Compound  Space group  Case  Theory  Result
magnesium vanadium oxide MgVO3  #63  +2.4% biaxial (100) strain at constant perpendicular cell length  vdW-DF2  max. atomic spin moment ms 0.976 Bohr magnetons
niobium nickel telluride Nb2Ni5Te6  #2  -  r2SCAN  Fermi-level density of states 0.46 per eV per atom
ordered GeS0.5Te1.5  #8  -  rVV10  average volume per atom 33 Å³ per atom
zirconium cobalt antimonide Zr5CoSb3  #193  -  r2SCAN  average Zr Bader charge 1.19 e; average Co Bader charge -1.33 e; average Sb Bader charge -1.55 e
lanthanum yttrium scandium telluride LaY2ScTe4  #10  -  r2SCAN+rVV10  400–700 nm absorption cross section per volume of a sphere in water in the small-particle limit 22 μm²/μm³; 700–1350 nm absorption cross section per volume of a sphere in water in the small-particle limit 20 μm²/μm³
ordered YAgSe0.5S1.5  #8  -  r2SCAN  Kurtz–Perry effective second-harmonic generation coefficient dKP 5.94 pm/V; max. d_SHG (all polarizations parallel) 11.8 pm/V; Miller's delta 0.025 pm/V
LaIr3Pt2  P6/mmm  -  PBEsol  lowest ω_opt(Γ) (< 0 if imaginary) 50.83 cm⁻¹; phonon-limited basal-plane resistivity at room temperature 31.79 micro-ohm cm; phonon contribution to the c-axis resistivity at room temperature 25.02 micro-ohm cm; EPC constant λ 0.590; electron mean free path at room temperature 3.872 nm
lanthanum copper germanide La8CuGe5  #82  -  r2SCAN  La 5d PDOS at EF (states/eV/La atom) 0.86; La 4f PDOS at EF (states/eV/La atom) 0.069; Cu 3d PDOS at EF (states/eV/Cu atom) 0.043; Ge 4s PDOS at EF (states/eV/Ge atom) 0.014; Ge 4p PDOS at EF (states/eV/Ge atom) 0.17
Fe2MnGa intermetallic  #225  -  vdW-DF-cx  spin contribution to the Fe magnetic moment 0.01 Bohr magnetons; spin contribution to the Mn magnetic moment 2.25 Bohr magnetons
radium neptunium fluoride RaNp2F11  #72  -  r2SCAN+U  magnetization 0.20 T; degree of spin polarisation at the Fermi energy 100 %
La5Co3 intermetallic  #2  -  r2SCAN  C11 60.3 GPa; C12 26.2 GPa; C13 29.7 GPa; C22 55.5 GPa; C23 30.2 GPa; C33 49.4 GPa
Cs2CuBrCl6 (100)  #139  7.5-Å-thick slab  r2SCAN  surface electron affinity (EA) 6.0 eV